With HSE06, we obtain for trigonal strontium manganese fluoride SrMn2F6 [P-31m, #162] an ε∞ of 2.10, a refr. index of 1.45, a refractive index anisotropy (Δn) of 0.029, an electronic zero-frequency reflectivity R(0) of 0.034 and an αe of 8.82 Å³ per formula unit.

Calculations on Y2Be2SiO7 [P-421m] with HSE06 yield an ε∞ of 3.28, a refr. index of 1.81, a refractive index anisotropy (Δn) of 0.034, an electronic zero-frequency reflectivity R(0) of 0.083 and an αe of 13.0 Å³ per formula unit.

With HSE06, we obtain for tetragonal potassium tin bromide KSn2Br5 [I4/mcm, #140] an ε∞ of 4.66, a refr. index of 2.16, a refractive index anisotropy (Δn) of 0.272, an electronic zero-frequency reflectivity R(0) of 0.134 and an αe of 32.3 Å³ per formula unit.

Calculations on monoclinic MnNa2P5O15 [P2_1/m, #11] with r²SCAN+U and HSE06 yield an ε∞ of 2.47, an ionic dielectric constant of 3.20, a refr. index of 1.57, a refractive index anisotropy (Δn) of 0.032, an electronic zero-frequency reflectivity R(0) of 0.049 and an αe of 23.5 Å³ per formula unit.

Calculations on orthorhombic yttrium magnesium aluminum sulfide YMgAlS4 [Imma, #74] with HSE06 yield an ε∞ of 5.10, a refr. index of 2.26, a refractive index anisotropy (Δn) of 0.020, an electronic zero-frequency reflectivity R(0) of 0.149 and an αe of 20.7 Å³ per formula unit.

Calculations on trigonal IrCaTeO6 [P-31c, #163] with r²SCAN and HSE06 yield an ε∞ of 4.30, an ionic dielectric constant of 5.64, a refr. index of 2.07, a refractive index anisotropy (Δn) of 0.468, an electronic zero-frequency reflectivity R(0) of 0.122 and an αe of 14.7 Å³ per formula unit.

Calculations on cubic LaAlO3 [Pm-3m] with r²SCANh yield an ε∞ of 4.25, a lowest optical phonon frequency at Γ of 159 1/cm and a highest phonon frequency at Γ with the non-analytical term correction of 752 1/cm. Experiment gives LaAlO3 (phase not stated) an electronic permittivity of 4.

Calculations on orthorhombic rubidium ruthenium oxide Rb2RuO4 [Pnma, #62] with HSE06 yield an ε∞ of 2.77, a refr. index of 1.67, a refractive index anisotropy (Δn) of 0.032, an electronic zero-frequency reflectivity R(0) of 0.062 and an αe of 12.3 Å³ per formula unit.